Compound	Symmetry	System	Functional	Remark	Result
K<sub>3</sub>PdHS<sub>2</sub>O<sub>6</sub>Cl<sub>2</sub>	Cmc2<sub>1</sub>	-	r2SCAN meta-GGA	-	mean Bader effective charge Q<sub>B</sub> of K 0.89 e; mean Bader effective charge Q<sub>B</sub> of Pd 0.43 e; mean Bader effective charge Q<sub>B</sub> of H 0.66 e; mean Bader effective charge Q<sub>B</sub> of S 2.94 e; mean Bader effective charge Q<sub>B</sub> of Cl -0.66 e; mean Bader effective charge Q<sub>B</sub> of O -1.38 e
Ti<sub>2</sub>Pt<sub>2</sub>In	P4<sub>2</sub>/mnm	-	r2SCAN meta-GGA	-	elastic tensor component C<sub>11</sub> 244 GPa; elastic tensor component C<sub>12</sub> 138 GPa; elastic tensor component C<sub>13</sub> 138 GPa; elastic tensor component C<sub>33</sub> 232 GPa; elastic tensor component C<sub>44</sub> 50.1 GPa; elastic tensor component C<sub>66</sub> 74.3 GPa
SrAu<sub>5</sub>Si<sub>2</sub>Bi	P4/mmm	-	r2SCAN meta-GGA	-	reflectance at 450 nm 64 %; reflectance at 550 nm 62 %; reflectance at 633 nm 59 %; reflectance at 650 nm 58 %
MgNiP2O7	P-1	-	HSE06 hybrid DFT	-	maximum absolute local magnetic moment on Ni (atomic-sphere integration) 1.72 Bohr magnetons
CoGaGe	Pnma	-	r2SCAN meta-GGA	-	modulus of elasticity in shear 59.3 GPa; Young's modulus (Y) 154 GPa; Poisson ratio 0.30; mass density 7.75 g/cc; bulk modulus of elasticity 121 GPa; Ranganathan–Ostoja-Starzewski anisotropy index 0.61
La<sub>3</sub>AsPSe	C2/c	-	HSE06 hybrid DFT	-	calculated energy band gap 0.00 eV
SrZnIn2Sn	I4mm	-	DFT-LDA	doubtful: it includes the strain energy of another functional's geometry	enthalpy of formation -0.35 eV atom⁻¹
HgCdO<sub>2</sub>	C2/m	v<sub>O</sub>[0] defect, O-rich	r2SCAN meta-GGA	-	energy of formation with atoms fixed at their unrelaxed positions 2.41 eV; change in total magnetic moment 0.0 Bohr magnetons
Hf<sub>5</sub>S<sub>3</sub>Se<sub>5</sub>Te<sub>2</sub>	P3m1	+3% (0001) biaxial strain	rVV10	-	lowest optical phonon frequency at Γ (imaginary shown as negative) 11.93 cm-1
SrMgAl<sub>4</sub>	P6/mmm	-	PET-OMat-S (machine-learned potential)	-	incompressibility 42 GPa
NbIrGe	P-6m2	-	HSE06 hybrid DFT	-	single-crystal elastic constant C13 105.5 GPa; single-crystal elastic constant C33 453.9 GPa; single-crystal elastic constant C44 99.21 GPa; isotropic Poisson ratio (VRH) 0.310; longitudinal wave velocity of the polycrystalline aggregate 5.529 km/s; aggregate shear-wave velocity V<sub>S</sub> 2.899 km/s
MgNbZn<sub>2</sub>	Fm-3m	-	MACE-MPA-0 (machine-learned potential)	-	lowest optical phonon frequency at Γ (imaginary shown as negative) 135.7 cm-1
Na<sub>2</sub>CaNpBr<sub>8</sub>	P2/m	-	r2SCAN+U	-	energy above the ground-state hull 28 meV atom⁻¹; mass density 3.98 g/cc
P63/mmc TlInS2(0001) on P4mm PbTiO3(100), fit 2	-	-	r2SCAN+rVV10 with HSE06 band edges	-	VBO (film relative to the substrate) 1.54 eV; CBO (film relative to the substrate) -0.538 eV
Mg3Hg2STe4	R3m	+3% uniaxial strain along [1-100], other dimensions held	SOGGA11-X	-	calculated minimum direct energy gap 2.789 eV
Na<sub>5</sub>Ge<sub>2</sub>	R-3m	-	r2SCAN meta-GGA	-	volume 23.2 Å3/atom
amorphous Zr55Si36Ta9 oxide	-	-	r2SCAN+rVV10	a learned potential made the glass	isochoric specific heat capacity from harmonic phonons at 500 K 0.592 kJ/(kg K); isochoric specific heat capacity from harmonic phonons at 600 K 0.619 kJ/(kg K)
Sr3Nb2O8	R-3m	(01-12) surface, ending in O over SrO, from the bulk band edges	HSE06 hybrid DFT	-	surface EA 1.07 eV
amorphous Si<sub>0.57</sub>Al<sub>0.24</sub>Zr<sub>0.1</sub>B<sub>0.09</sub>O<sub>1.427</sub>N<sub>0.272</sub>	-	-	r2SCAN+rVV10	a learned potential made the glass	longitudinal acoustic (LA) sound velocity v<sub>LA</sub> 6.51 km/s; transverse sound speed c<sub>T</sub> 3.74 km/s
MnTa<sub>2</sub>Se<sub>4</sub>	C2/m	600 K	r2SCAN meta-GGA	-	median MFP of heat-carrying phonons 10 nm; median v<sub>g</sub> of heat-carrying phonons 2.1 km/s; median heat-carrier lifetime 4.9 ps
In3AlP3Sb	Pmm2	+2% biaxial strain in the (100) plane	GGA-PBEsol	-	calculated energy band gap 0.17 eV
InGaZnO₄ glass	-	Sb incorporated on the In site, mean over sites, Fermi level at the valence band's top, against rhombohedral Sb and tetragonal In	r2SCAN meta-GGA	the same calculation in HSE06 failed its lab check; a learned potential made the glass	E<sub>f</sub> (q = +2) -1.42 eV; E<sub>f</sub> (q = +1) 0.26 eV; E<sub>f</sub> (q = 0) 1.24 eV
Sr<sub>6</sub>YCr(BO<sub>3</sub>)<sub>6</sub>	R-3	300 K	r2SCAN+U	-	wavenumber below which vibrational modes carry 50% of the heat current 55 cm-1; wavenumber below which vibrational modes carry 90% of the heat current 144 cm-1
Cu<sub>6</sub>SnWSe<sub>8</sub>	F-43m	Fe<sub>Sn</sub> defect, optimal growth conditions for forming the defect	r2SCAN with HSE06 band edges	further charges may be stable	midgap formation energy 0.27 eV